1. InSc2Si2 in P4/mbm: r2SCAN unit-cell volume 187.3 Å³, number of atoms in the cell 10
2. La2Ni4AsPN2 in Amm2: HSE06 unit-cell volume 280.3 Å³, number of formula units Z 2
3. Ca7Cu8O16Zn in P-4m2: HSE06 unit-cell volume 374.4 Å³, number of formula units Z 1
4. rock-salt ZrN in Fm-3m: r2SCAN unit-cell volume (8 atoms) 96.59 Å³
5. FK3Te in Pm-3m: PBEsol unit-cell volume (5 atoms) 142.4 Å³, volume per atom 28.48 Å³
6. GeSi in Imm2: PET-OMat-S (machine-learned potential) unit-cell volume 263.3 Å³, number of atoms in the cell 12, volume per atom 21.95 Å³
7. BN2U in P21/m: r2SCAN unit-cell volume 113.1 Å³, number of atoms in the cell 8
8. wurtzite CuI: r2SCAN unit-cell volume (Z = 2) 109.3 Å³
9. AlMn2Ni4Sb in P4/mmm: r2SCAN unit-cell volume 102.5 Å³, number of formula units Z 1, volume per atom 12.81 Å³
10. rhombohedral Al4C3 in R-3m: PBEsol0 unit-cell volume (hexagonal axes, Z = 3) 237.1 Å³
11. Cl3Cs2HgI3Pd in Fmm2: SevenNet-0 (machine-learned potential) unit-cell volume 1575 Å³, number of formula units Z 4, volume per atom 39.37 Å³
12. S4Sc6Zn in Cmcm: r2SCAN unit-cell volume (Z = 4) 828.5 Å³, volume per atom 18.83 Å³
13. B4Hf3 in Immm: PBEsol unit-cell volume (14 atoms) 159.6 Å³, volume per atom 11.40 Å³
14. YSc2N3 in Cmcm: MACE-MPA-0 (machine-learned potential) unit-cell volume 305.2 Å³, number of atoms in the cell 24
15. RuCu2 in I4/mmm: r2SCAN unit-cell volume (Z = 2) 73.70 Å³
16. C3HfNTi3 in R3m: GFN1-xTB (tight binding) unit-cell volume (hexagonal axes, Z = 3) 242.4 Å³
17. Al3InP2Sb2 in R3m: PET-MAD-S 1.6 (machine-learned potential) unit-cell volume (hexagonal axes, 24 atoms) 626.1 Å³
18. MgHfRhZn in F-43m: r2SCAN unit-cell volume (16 atoms) 264.2 Å³
19. M-type LuO4Ta in C2/c: PET-OMat-S (machine-learned potential) unit-cell volume 287.6 Å³, number of formula units Z 4
20. Au6Pd in P4/mmm: HSE06 unit-cell volume (Z = 1) 130.0 Å³, volume per atom 18.57 Å³
21. AgLa3O5 in Pnma: r2SCAN unit-cell volume (36 atoms) 605.5 Å³, volume per atom 16.82 Å³
22. CuGaSb2Te5 in P3m1: PBE+D3(BJ) unit-cell volume 240.8 Å³, number of formula units Z 1
23. GaAlN2 in P4/mmm: PBEsol unit-cell volume (4 atoms) 35.55 Å³, volume per atom 8.887 Å³
24. KNO3 in R3m: rev-vdW-DF2 unit-cell volume (hexagonal axes, 15 atoms) 225.9 Å³
25. Hf2ZrCN2 in P-3m1: SevenNet-0 (machine-learned potential) unit-cell volume 73.25 Å³, number of formula units Z 1
26. N2NbZr in Imma: PBEsol unit-cell volume (Z = 8) 355.2 Å³
27. face-centered cubic Rh: SevenNet-0 (machine-learned potential) unit-cell volume (4 atoms) 57.02 Å³
28. BaNpO4Rb in I4mm: r2SCAN unit-cell volume 261.8 Å³, number of formula units Z 2, volume per atom 18.70 Å³
29. Ag2F6HgMg in R-3: PET-MAD-S 1.6 (machine-learned potential) unit-cell volume (hexagonal axes) 413.3 Å³, number of formula units Z 3
30. AlO4Sb in P3121: SevenNet-0 (machine-learned potential) unit-cell volume (Z = 3) 291.8 Å³
31. Heusler Co2GeZn: r2SCAN unit-cell volume 184.3 Å³, number of formula units Z 4
32. FePd9O10 in P2/m: r2SCAN+U unit-cell volume (Z = 2) 499.6 Å³, volume per atom 12.49 Å³